Calculated properties

AlSc3Mn2O8 (P4332) by r2SCAN+U, with HSE06's ε∞ => highest Γ-point phonon frequency including LO–TO splitting 715 cm-1